DFT results

Within r2SCAN meta-GGA, tetragonal BiGaSn2 in I-42d, tetragonal is found to have a cell volume V (Z = 4) of 542.4 Å³. Within HSE06 hybrid DFT, rhombohedral Ga4P4SZn in R3m, rhombohedral is found to have a cell volume V (hexagonal axes) of 611.7 Å³ and a number of formula units Z of 3. tetragonal Na in I4/mmm, tetragonal was studied in DFT (PBEsol), where its cell volume V equals 72.57 Å³, its number of atoms in the cell equals 2 and its volume per atom equals 36.28 Å³. Within DFT (PBE), pyrite-type PtBi2 in Pa-3 is found to have a cell volume V of 323.8 Å³ and a number of formula units Z of 4. orthorhombic C3H8ClNO2 in P2_12_12_1, orthorhombic was studied in r2SCAN+rVV10, where its cell volume V (Z = 4) equals 615.6 Å³. Within DFT-LDA, cubic S4SnZn3 in P-43m, cubic is found to have a cell volume V (8 atoms) of 173.2 Å³. rhombohedral ordered Si0.5Ge0.1Sn0.4 in R3m, rhombohedral was studied in r2SCAN meta-GGA, where its cell volume V (hexagonal axes, 30 atoms) equals 778.8 Å³. hexagonal LiN2W in P6_3/mmc, hexagonal was studied in DFT (PBE), where its cell volume V (Z = 2) equals 78.08 Å³. orthorhombic GeSiTa in Cmmm, orthorhombic was studied in HSE06 hybrid DFT, where its cell volume V (12 atoms) equals 183.0 Å³. In6Pb in R-3 was studied in r2SCAN meta-GGA, where its cell volume V (hexagonal axes, Z = 3) equals 573.9 Å³. Within MACE-MPA-0 (machine-learned potential), tetragonal Cd2Rh in P4/mmm, tetragonal is found to have a cell volume V of 65.81 Å³ and a number of formula units Z of 1. Zr3Au3Zn3Al2Ga in P-1 was studied in DFT (PBEsol), where its cell volume V equals 406.1 Å³ and its number of atoms in the cell equals 24. Within r2SCAN meta-GGA, Tc2MnSn in Fm-3m is found to have a cell volume V of 246.7 Å³, a number of atoms in the cell of 16 and a volume per atom of 15.42 Å³. tetragonal OSeTh in P4/nmm, tetragonal was studied in r2SCAN meta-GGA, where its cell volume V (Z = 2) equals 115.3 Å³. orthorhombic Ag3Au2La4Zn3 in Fmm2, orthorhombic was studied in r2SCAN meta-GGA, where its cell volume V (48 atoms) equals 1145 Å³. wurtzite BrLi was studied in PET-OMat-S (machine-learned potential), where its cell volume V (Z = 2) equals 102.3 Å³ and its volume per atom equals 25.58 Å³.